At the HSE06 level, CaPbSe2 (space group P4/mmm, No. 123) shows a density-of-states mass of the holes in HSE06 of 0.11 mₑ, a density-of-states mass of the electrons in HSE06 of 0.10 mₑ, a complexity factor of the holes in HSE06 of 1.6, a hole mass in HSE06, in the lightest direction of 0.07 mₑ, a hole mass in HSE06, in the heaviest direction of 0.09 mₑ and a least vertical distance from the holes' band to the next, near its edge, in HSE06 of 1.63 eV. According to HSE06 with spin-orbit coupling where it matters, at 300 K, BeAlAsSe (space group R3m, No. 160) has a density-of-states mass of the holes in HSE06 of 0.50 mₑ. According to HSE06 with spin-orbit coupling where it matters, at 300 K, Ag2BeGeS4 (space group I-4, No. 82) (carriers: holes) has a density-of-states mass of the holes in HSE06 of 1.81 mₑ.